{"compound": "Pt2TiO6", "space_group": "C2/m", "method": "DFT (r2SCAN)", "conventional cell volume [Å³]": 201.4, "number of formula units Z": 2}
{"compound": "SrSnC", "space_group": "Cmmm", "method": "DFT (r2SCAN)", "unit-cell volume (Z = 4) [Å³]": 291.1, "volume per atom [Å³]": 24.26}
{"compound": "LaEuRu6B4", "space_group": "Pmmm", "method": "DFT (r2SCAN)", "conventional cell volume (Z = 1) [Å³]": 161.2, "volume per atom [Å³]": 13.43}
{"compound": "BaSrLa2Zn4Si4", "space_group": "C2/m", "method": "DFT-PBEsol", "volume of the unit cell [Å³]": 554.8, "number of atoms in the cell": 24, "volume per atom [Å³]": 23.12}
{"compound": "Fe6Sn3Si2Ge", "space_group": "Immm", "method": "AM05", "unit cell volume [Å³]": 304.0, "number of formula units Z": 2}
{"compound": "MoFe2B4", "space_group": "Immm", "method": "DFT-PBEsol", "unit cell volume [Å³]": 113.1, "number of atoms in the cell": 14}
{"compound": "NbW2Pt2Si6", "space_group": "Cm", "method": "HSE12s", "unit-cell volume [Å³]": 315.3, "number of formula units Z": 2}
{"compound": "KNaTaNbO6", "space_group": "Pmm2", "method": "MACE-MPA-0 (machine-learned potential)", "cell volume V (10 atoms) [Å³]": 131.4}
{"compound": "In8Al", "space_group": "I4/mmm", "method": "hybrid DFT (HSE06)", "volume of the unit cell (18 atoms) [Å³]": 461.5, "volume per atom [Å³]": 25.64}
{"compound": "Pd2CuIn", "space_group": "P4/mmm", "method": "DFT (LDA)", "conventional cell volume [Å³]": 57.99, "number of formula units Z": 1, "volume per atom [Å³]": 14.50}
{"compound": "GdHf6TaO16", "space_group": "P1", "method": "HSEsol", "cell volume (24 atoms) [Å³]": 275.0}
{"compound": "In5P3As2", "space_group": "Cm", "method": "DFT-PBE", "unit cell volume [Å³]": 553.2, "number of formula units Z": 2}